DFT results

When ordered ZrGa0.75Al0.25 (Pmm2) is calculated with r2SCAN, the E above hull is 13 meV/atom, the cohesive energy of the solid is 5.02 eV/atom, the density of states at the Fermi level is 0.57 per eV per atom, the Sommerfeld parameter γ from the bare DOS at E_F is 2.68 mJ/(mol K²) and the crystal density is 6.42 g/cc.
We ran r2SCAN on Sc2Rh3Al (P4/mmm) and found that its E above hull is 50 meV/atom, its cohesive energy of the solid is 5.74 eV/atom, its density of states at the Fermi level is 0.26 per eV per atom, its Sommerfeld parameter γ from the bare DOS at E_F is 3.60 mJ/(mol K²) and its crystal density is 7.65 g/cc.
When Sr2Ir2Ge (C2/c) is calculated with r2SCAN, the E above hull is 0.0 meV/atom, the cohesive energy of the solid is 4.90 eV/atom, the density of states at the Fermi level is 0.21 per eV per atom, the Sommerfeld parameter γ from the bare DOS at E_F is 2.40 mJ/(mol K²), the crystal density is 9.17 g/cc and the heat of formation with spin-orbit effects included is -0.543 eV/atom.
We ran r2SCAN on LaNb2Ge2 (I4/mmm) and found that its E above hull is 23 meV/atom, its cohesive energy of the solid is 5.59 eV/atom, its density of states at the Fermi level is 0.32 per eV per atom, its Sommerfeld parameter γ from the bare DOS at E_F is 3.80 mJ/(mol K²) and its crystal density is 7.47 g/cc.
We ran r2SCAN on Ba2GeN2 (Cmce) and found that its E above hull is 38 meV/atom, its cohesive energy of the solid is 4.20 eV/atom, its density of states at the Fermi level is 0.07 per eV per atom, its Sommerfeld parameter γ from the bare DOS at E_F is 0.85 mJ/(mol K²) and its crystal density is 5.56 g/cc.
When Ca3IrAg2 (Cmmm) is calculated with r2SCAN, the E above hull is 69 meV/atom, the cohesive energy of the solid is 3.47 eV/atom, the density of states at the Fermi level is 0.35 per eV per atom, the Sommerfeld parameter γ from the bare DOS at E_F is 4.98 mJ/(mol K²), the crystal density is 6.37 g/cc and the heat of formation with spin-orbit effects included is -0.272 eV/atom.
When Rh2Zn5 (Pbam) is calculated with r2SCAN, the E above hull is 0.0 meV/atom, the cohesive energy of the solid is 3.02 eV/atom, the density of states at the Fermi level is 0.33 per eV per atom, the Sommerfeld parameter γ from the bare DOS at E_F is 5.39 mJ/(mol K²) and the crystal density is 8.71 g/cc.
We ran r2SCAN on Hf3TiCu2 (P4mm) and found that its E above hull is 13 meV/atom, its cohesive energy of the solid is 5.39 eV/atom, its density of states at the Fermi level is 0.49 per eV per atom, its Sommerfeld parameter γ from the bare DOS at E_F is 6.90 mJ/(mol K²), its crystal density is 11.12 g/cc and its heat of formation with spin-orbit effects included is -0.134 eV/atom.
When Ni3Pa(BO3)4 (C2) is calculated with r2SCAN+U, the E above hull is 86 meV/atom, the density of states at the Fermi level is 0.10 per eV per atom, the Sommerfeld parameter γ from the bare DOS at E_F is 4.8 mJ/(mol K²), the crystal density is 5.39 g/cc and the heat of formation with spin-orbit effects included is -2.324 eV/atom.
When Na2YCdF8 (Pmmm) is calculated with r2SCAN, the E above hull is 56 meV/atom, the cohesive energy of the solid is 4.27 eV/atom, the density of states at the Fermi level is 0.62 per eV per atom, the Sommerfeld parameter γ from the bare DOS at E_F is 17.4 mJ/(mol K²) and the crystal density is 4.28 g/cc.
We ran r2SCAN on TiAgAl (Cmcm) and found that its E above hull is 86 meV/atom, its cohesive energy of the solid is 3.93 eV/atom, its density of states at the Fermi level is 0.39 per eV per atom, its Sommerfeld parameter γ from the bare DOS at E_F is 2.76 mJ/(mol K²) and its crystal density is 6.19 g/cc.
When LiBaAgAs2 (I-4m2) is calculated with r2SCAN, the E above hull is 0.0 meV/atom, the cohesive energy of the solid is 3.27 eV/atom, the density of states at the Fermi level is 0.11 per eV per atom, the Sommerfeld parameter γ from the bare DOS at E_F is 1.30 mJ/(mol K²) and the crystal density is 5.87 g/cc.